Calculated properties

## wurtzite-derived ZnTiN2
DFT-r2SCAN results
cell volume V (16 atoms): 191.7 Å³
volume per atom: 11.98 Å³

## AcMnTeO6 (space group P-31c)
SevenNet-0 (machine-learned potential) results
conventional cell volume (18 atoms): 268.1 Å³

## Ga6As5Sb (space group Cm)
DFT-PBEsol results
cell volume (24 atoms): 566.6 Å³

## Ni2GeSi (space group P21/m)
PET-OMat-S (machine-learned potential) results
unit cell volume (8 atoms): 103.2 Å³

## C4H5ClN2O4 (space group P21/c)
CHGNet 0.3.0+D3(BJ) (machine-learned potential) results
volume of the conventional unit cell: 639.9 Å³
number of formula units Z: 4
volume per atom: 9.999 Å³

## TiTaMoSi6 (space group P2)
DFT-PBEsol results
volume of the conventional unit cell: 124.1 Å³
number of formula units Z: 1

## Ti5VC5 (space group C2/m)
DFT-r2SCAN results
volume of the unit cell: 236.3 Å³
number of atoms in the cell: 22

## La4Pb3 (space group I-43d)
DFT-PBEsol results
unit-cell volume: 931.6 Å³
number of formula units Z: 4

## ScNbSi (space group P4/nmm)
PET-MAD-S 1.6 (machine-learned potential) results
unit cell volume (6 atoms): 111.0 Å³
volume per atom: 18.50 Å³

## InAl3PAs3 (space group Pm)
DFT (LDA) results
cell volume: 182.7 Å³
number of atoms in the cell: 8

## YGaO3 (space group R-3c)
DFT-PBE results
unit cell volume (hexagonal axes): 340.9 Å³
number of formula units Z: 6
volume per atom: 11.36 Å³

## CuAl2AsSe2 (space group I-4m2)
DFT-HSE06 results
unit cell volume: 267.1 Å³
number of formula units Z: 2
volume per atom: 22.26 Å³